cubic MnNiAc<sub>2</sub>O<sub>6</sub> (Fm-3m), carriers: electrons by HSE06 (remark: without spin-orbit coupling) → smallest HSE06 direct gap between the first and second conduction bands near the band edge 1.89 eV, min[E<sub>CB2</sub>(k) − E<sub>CB1</sub>(k)] for k near the CBM (HSE06, up to 5 eV) 1.89 eV